Calculated properties

compound, symmetry, theory, width of hyperbolic range [eV], mean interband ε2 from 800 to 2500 nm
tetragonal SrRuSb2, "P4/nmm, tetragonal", r2SCAN+rVV10, 0.43, 17
hexagonal Ir3Zn4, "P63/m, hexagonal", r²SCAN, 0.00, 43